Calculated properties

Within DFT (LDA), rhombohedral Ag1 N2 Pd1 in R-3m (on the lattice of PdAgO2) is found to have a D(E) averaged from about 0.2 eV below to about 0.2 eV above EF of 0.959 states/eV per atom and an average vF of 2.310 10⁵ m/s.
Within r2SCAN+U, CoSb3(PO4)6 in P1 is found to have an abs(m_spin) on Co (SOC) of 3.14 Bohr magnetons and a total ms (with SOC) of 4.00 μB per formula unit.